| Crystal | Symmetry | Case | Method | Double acceptor level (-/2-) above E_v [eV] | Double acceptor level (-/2-) below E_c [eV] | Triple acceptor level (2-/3-) above E_v [eV] | Triple acceptor level (2-/3-) below E_c [eV] |
|---|---|---|---|---|---|---|---|
| AlPSeZn | R3m | Al vacancy (V_{Al}) | DFT-HSE06 | 1.40 | 1.51 | 1.88 | 1.03 |